## cubic tungsten dioxide [#225], (001) plane strained biaxially by -0.5%
LDA results
DOS within ~0.2 eV of EF: 1.335 states/eV per atom
avg. Fermi velocity vF: 2.143 10⁵ m/s
strain energy: -0.064 meV/atom
⟨σ∥⟩ (tension positive): 0.237 GPa

## orthorhombic La₃SbTe₂ [#71]
r2SCAN+rVV10 results
imaginary part of the interband dielectric function at 3 eV: 6.4
imaginary part of the interband dielectric function at 5 eV: 9.3